NaAcCl4 (I41/amd)
functional: r²SCAN+rVV10 shifted to the HSE06 gap
static index of refraction (electronic only): 1.74
electronic dielectric constant: 3.02
n at 589 nm: 1.76
Δn (long-wavelength limit): 0.004
refractive-index anisotropy at 589 nm: 0.004
Abbe number: 45

YGe2NbO8 (I-4m2)
functional: r²SCAN shifted to the HSE06 gap
static index of refraction (electronic only): 2.01
electronic dielectric constant: 4.05
n at 589 nm: 2.06
Δn (long-wavelength limit): 0.110
refractive-index anisotropy at 589 nm: 0.113
Abbe number: 31

SrTiTeO6 (P312)
functional: r²SCAN shifted to the HSE06 gap
static index of refraction (electronic only): 1.91
electronic dielectric constant: 3.63
n at 589 nm: 1.95
Δn (long-wavelength limit): 0.110
refractive-index anisotropy at 589 nm: 0.123
Abbe number: 31

CsPCl6 (R-3m)
functional: r²SCAN+rVV10 shifted to the HSE06 gap
static index of refraction (electronic only): 1.77
electronic dielectric constant: 3.14
n at 589 nm: 1.81
Δn (long-wavelength limit): 0.013
refractive-index anisotropy at 589 nm: 0.019
Abbe number: 29

Li10ZnP4S16 (P1)
functional: r²SCAN shifted to the HSE06 gap
static index of refraction (electronic only): 2.08
electronic dielectric constant: 4.32
n at 589 nm: 2.15
Δn (long-wavelength limit): 0.019
refractive-index anisotropy at 589 nm: 0.022
Abbe number: 22

Na4Pm3TbS8 (R-3m)
functional: r²SCAN shifted to the HSE06 gap
static index of refraction (electronic only): 2.24
electronic dielectric constant: 5.01
n at 589 nm: 2.35
Δn (long-wavelength limit): 0.123
refractive-index anisotropy at 589 nm: 0.153
Abbe number: 14

Ba5B4O10F2 (C2/c)
functional: r²SCAN shifted to the HSE06 gap
static index of refraction (electronic only): 1.70
electronic dielectric constant: 2.88
n at 589 nm: 1.71
Δn (long-wavelength limit): 0.023
refractive-index anisotropy at 589 nm: 0.024
Abbe number: 62

BeB2C2 (Pmmn)
functional: r²SCAN shifted to the HSE06 gap
static index of refraction (electronic only): 2.72
electronic dielectric constant: 7.42
n at 589 nm: 3.23
Δn (long-wavelength limit): 0.448
refractive-index anisotropy at 589 nm: 1.008
photon energy hν at the 1 per micron onset of direct absorption: 2.00 eV

Li5CoCl8 (Cmmm)
functional: r²SCAN+U shifted to the HSE06 gap
static index of refraction (electronic only): 1.83
electronic dielectric constant: 3.34
n at 589 nm: 1.88
Δn (long-wavelength limit): 0.012
refractive-index anisotropy at 589 nm: 0.016
Abbe number: 18

bismuth trifluoride (Pnma)
functional: r²SCAN shifted to the HSE06 gap + spin-orbit coupling
static index of refraction (electronic only): 1.88
electronic dielectric constant: 3.54
n at 589 nm: 1.92
Δn (long-wavelength limit): 0.061
refractive-index anisotropy at 589 nm: 0.062
Abbe number: 29
experimental value: BiF3 (cubic, Fm-3m): refractive index = 1.74 (at 589 nm)

Na2PbRu3O8 (R3m)
functional: r²SCAN shifted to the HSE06 gap
static index of refraction (electronic only): 2.92
electronic dielectric constant: 8.55
n at 589 nm: 2.72
Δn (long-wavelength limit): 0.824
refractive-index anisotropy at 589 nm: 0.459
photon energy hν at the 1 per micron onset of direct absorption: 1.40 eV

La2Tc2O7 (Fd-3m)
functional: r²SCAN shifted to the HSE06 gap
static index of refraction (electronic only): 2.32
electronic dielectric constant: 5.36
n at 589 nm: 2.43
Abbe number: 12
photon energy hν at the 1 per micron onset of direct absorption: 3.00 eV
calculated absorption edge offset above E_g: 0.23 eV